Calculated properties

Stillinger-Weber (force field) run on rhombohedral cadmium sulfide in R3m finished: cell volume V (hexagonal axes) = 745.0 Å³, number of formula units Z = 15
DFT (r2SCAN) run on orthorhombic Ho₄C₂As in Cmcm finished: conventional cell volume (28 atoms) = 554.7 Å³
DFT (LDA) run on rhombohedral NaTlSe₂ in R3m finished: unit cell volume (hexagonal axes) = 290.9 Å³, number of formula units Z = 3
DFT (r2SCAN) run on orthorhombic LiSr₁₂Cu₁₁Sc₁₂Se₃₆ in Imm2 finished: unit-cell volume (Z = 2) = 3279 Å³, volume per atom = 22.77 Å³
DFT (r2SCAN) run on cubic Cr₃Ge in Fm3̄m finished: unit-cell volume = 211.6 Å³, number of atoms in the cell = 16
DFT (PBEsol) run on orthorhombic Lu₂ZrO₅ in Cmcm finished: volume of the unit cell = 472.5 Å³, number of atoms in the cell = 32, volume per atom = 14.77 Å³
DFT (PBEsol) run on In4AlAsP3Sb in P1 finished: unit-cell volume = 262.7 Å³, number of formula units Z = 1
DFT (r2SCAN) run on cubic Sc₄PdZn₃ in Im3̄m finished: unit-cell volume = 293.0 Å³, number of atoms in the cell = 16, volume per atom = 18.31 Å³
PET-OMat-S (machine-learned potential) run on trigonal Ba₃La₆CoCu₂ in P3̄1m finished: unit cell volume (12 atoms) = 468.7 Å³
DFT (PBEsol) run on trigonal HfZr₂N₃ in P3̄m1 finished: volume of the conventional unit cell (Z = 1) = 69.81 Å³
r²SCAN+U+rVV10 run on trigonal NiCrCl₆ in P3̄1m finished: cell volume (Z = 1) = 178.2 Å³
DFT (r2SCAN) run on Ir4SnSi2 in I4/mcm finished: volume of the unit cell (Z = 4) = 444.4 Å³
r²SCAN+D3(BJ)+SOC run on Na2UF8 in I4/mmm finished: cell volume V (Z = 2) = 308.5 Å³, volume per atom = 14.02 Å³
DFT (r2SCAN) run on hexagonal neptunium monophosphide in P6̄m2 finished: conventional cell volume (Z = 1) = 46.59 Å³
DFT (r2SCAN) run on 4H-zinc sulfide finished: volume of the unit cell (Z = 4) = 156.6 Å³
hybrid DFT (HSE06) run on orthorhombic NbWRu₂Rh₂ in Imm2 finished: unit cell volume (Z = 2) = 179.7 Å³, volume per atom = 14.98 Å³
DFT (r2SCAN) run on LaYPtCu in Amm2 finished: volume of the conventional unit cell (8 atoms) = 188.2 Å³, volume per atom = 23.53 Å³
N12 run on hexagonal Pb₂CGe in P6₃mc finished: volume of the conventional unit cell = 199.8 Å³, number of atoms in the cell = 8
DFT (PBEsol) run on Na4Mg2SeS3 in Pmm2 finished: unit-cell volume = 253.0 Å³, number of formula units Z = 1
DFT (PBEsol) run on monoclinic AlNb₂MoW₂ in C2/m finished: unit cell volume (24 atoms) = 384.6 Å³
r²SCAN+rVV10 run on Mn3InGaAs4 in P3m1 finished: volume of the unit cell = 1405 Å³, number of atoms in the cell = 72
DFT (r2SCAN) run on orthorhombic CsCuCdF₆ in Imma finished: unit cell volume (Z = 4) = 589.3 Å³, volume per atom = 16.37 Å³
DFT (PBEsol) run on rhombohedral ScIn₂GaO₆ in R3 finished: unit-cell volume (hexagonal axes) = 349.6 Å³, number of atoms in the cell = 30, volume per atom = 11.65 Å³
DFT (r2SCAN) run on Ca7Pt3 in P63mc finished: unit cell volume (20 atoms) = 572.0 Å³
rVV10 run on hexagonal HfVS₂Te₂ in P6̄m2 finished: unit cell volume = 146.1 Å³, number of atoms in the cell = 6
DFT (LDA) run on tetragonal Hf₃Pt₃Ge₂C in I4̄m2 finished: unit cell volume (Z = 2) = 318.6 Å³
DFT (PBEsol) run on orthorhombic Hf₂AlSi₂ in Immm finished: volume of the conventional unit cell = 164.1 Å³, number of formula units Z = 2, volume per atom = 16.41 Å³
MACE-MPA-0 (machine-learned potential) run on monoclinic InGaAl₈N₄P₆ in Cm finished: cell volume = 680.3 Å³, number of formula units Z = 2
DFT (PBEsol) run on tetragonal Sc₄ZrPd₅ in P4/mmm finished: cell volume (10 atoms) = 175.2 Å³, volume per atom = 17.52 Å³
r²SCAN+D4 run on triclinic niobium pentaiodide in P1̄ finished: cell volume V = 478.1 Å³, number of atoms in the cell = 12
MACE-MPA-0 (machine-learned potential) run on rhombohedral ordered Ga₀.₆Al₀.₄P₀.₆As₀.₄ in R3m finished: unit cell volume (hexagonal axes, 30 atoms) = 656.9 Å³
DFT (PBEsol) run on CaMg3H4N4 in P2 finished: volume of the unit cell (12 atoms) = 124.8 Å³